DFT results

- TbNiSi2 in Cmcm: r²SCAN resistivity–mean free path product along the worst axis 20.9 ×10⁻¹⁶ Ω m²
- nickel cobalt cyclotetraphosphate in C2/c, 300 K: r2SCAN+U third-order force as a percentage of the second-order force for classical thermal displacements 13, percentage of the inverse lifetime of heat-carrying phonons due to four-phonon collisions 24
- Cu2SnCl6 in R3: r2SCAN+rVV10 ΔH_f -0.96 eV atom⁻¹
- Cu2Ga2Te3Se in C2: HSE calculated bandgap energy 1.34 eV
- neodymium monotelluride in Fm-3m: r2SCAN+rVV10 theoretical density 7.13 g cm⁻³, energy above the convex hull of competing phases -63 meV per atom, density of states at the Fermi energy 0.55 per eV per atom; vs experiment: density = 7.4 g/cm³ (cubic, theoretical density)
- CaMg2CuAu4 in R-3m: r²SCAN Cu–Au nearest-neighbor distance 2.60 Å, Mg–Au nearest-neighbor distance 2.73 Å, Ca–Au nearest-neighbor distance 3.10 Å
- Sr5N2Se2 in C2/m: r2SCAN+rVV10 and r2SCAN electron Fröhlich parameter α_e 1.33, electron polaron binding energy 46 meV, polaron effective mass m*_p (electron) 0.36 m₀, Fröhlich electron-phonon coupling parameter for holes 3.31, h⁺ polaron binding energy 117 meV, polaron mass for holes 3.5 m₀
- HfPd2 in I4/mmm: r²SCAN density of states at the Fermi energy 0.58 per eV per atom